Compound & Space group & Functional & Free-carrier plasma energy without interband screening [eV] & Minimum unscreened plasma energy over polarizations [eV] & Lowest plasmon energy [eV] & −ε′/ε″ (633 nm) & Opaque-surface solar absorptance α_sol [%] & Visible transmittance T_vis at a film thickness of 10 nm [%] \\
\hline
monoclinic Sr-Zn-Al compound Sr₂Zn₃Al₂ & C2/m, #12 & DFT-r2SCAN & 4.33 & 3.26 & 10.95 & 0.28 & 38 & 22 \\